Computed values

| formula | symmetry | theory | modulus of rigidity [GPa] | Young's modulus (Y) [GPa] | Poisson ratio | density [g/cc] | hydrostatic bulk modulus [GPa] | universal anisotropic index |
|---|---|---|---|---|---|---|---|---|
| CuBiCaS₃ | P2₁/m | r²SCAN | 25.5 | 66.8 | 0.31 | 5.07 | 58.0 | 0.89 |